tetragonal MnCoSe₂ [#122] by PBEsol → cell volume V (16 atoms) 325.1 Å³, volume per atom 20.32 Å³
rhombohedral ThSr₃As₂Te₂ [#166] by r2SCAN+rVV10 → cell volume V (hexagonal axes, 24 atoms) 784.6 Å³, volume per atom 32.69 Å³
orthorhombic SnPb [#51] by PBE → cell volume V 159.9 Å³, number of formula units Z 2
CaPd2Sn [R-3m] by r2SCAN → cell volume V (hexagonal axes) 255.1 Å³, number of atoms in the cell 12